{"formula": "LiMg₄Os₂H₁₃", "sg": "#194", "case": "point defect Zn_Li, in equilibrium with the competing phases the host would decompose into", "xc": "r²SCAN with HSE06 band edges", "E_f(q = +1, EF = E_VBM) [eV]": -1.25, "E_f(q = -1, EF = E_VBM) [eV]": 5.78}
{"formula": "Ge(SO₃)₂", "sg": "#14", "case": "point defect V_O, Wyckoff position 4e (0.28, 0.17, 0.97), at the chemical potential limit most favorable to the defect", "xc": "r²SCAN with HSE06 band edges", "E_f(q = +2, EF = E_VBM) [eV]": -1.54, "E_f(q = +1, EF = E_VBM) [eV]": -0.40, "E_f(q = 0, EF = E_VBM) [eV]": 1.85, "E_f(q = -1, EF = E_VBM) [eV]": 5.86, "E_f(q = -2, EF = E_VBM) [eV]": 10.16}
{"formula": "La6WO12", "sg": "R-3", "case": "O vacancy, site 18f at 0.04 0.81 0.4, in the growth that favours it most", "xc": "r²SCAN with HSE06 band edges", "remark": "further charges may be stable", "E_f(q = +2, EF = E_VBM) [eV]": -5.02, "E_f(q = +1, EF = E_VBM) [eV]": -1.45}
{"formula": "ZnGa₂SiAs₄", "sg": "#121", "case": "point defect Zn_Ga, at the allowed chemical potentials that minimize its formation energy", "xc": "r²SCAN with HSE06 band edges", "E_f(q = 0, EF = E_VBM) [eV]": 0.53, "E_f(q = -1, EF = E_VBM) [eV]": 0.55}
{"formula": "Cd4Se3S", "sg": "Pmn21", "case": "S vacancy, in the growth that favours it most", "xc": "r²SCAN+rVV10 with HSE06 band edges", "remark": "further charges may be stable", "E_f(q = +2, EF = E_VBM) [eV]": -0.48, "E_f(q = +1, EF = E_VBM) [eV]": 0.87, "E_f(q = 0, EF = E_VBM) [eV]": 1.15}
{"formula": "Li5La5Si4N12", "sg": "P-4b2", "case": "La vacancy, site 2d at 0 0.5 0.5, in the growth that favours it most", "xc": "r²SCAN with HSE06 band edges", "E_f(q = -2, EF = E_VBM) [eV]": 8.20, "E_f(q = -3, EF = E_VBM) [eV]": 9.47}
{"formula": "CaGa₂Se₄", "sg": "#97", "case": "point defect V_Ca, at the allowed chemical potentials that minimize its formation energy", "xc": "r²SCAN+rVV10 with HSE06 band edges", "E_f(q = 0, EF = E_VBM) [eV]": 1.88, "E_f(q = -1, EF = E_VBM) [eV]": 2.33, "E_f(q = -2, EF = E_VBM) [eV]": 2.96}
{"formula": "gamma-InSe", "sg": "#160", "case": "point defect V_Se, Wyckoff position 3a at (0, 0, 0.49), chemical potentials most favourable to the defect", "xc": "r²SCAN+rVV10 with HSE06 band edges", "E_f(q = 0, EF = E_VBM) [eV]": 1.26, "E_f(q = -1, EF = E_VBM) [eV]": 2.38, "E_f(q = -2, EF = E_VBM) [eV]": 3.83}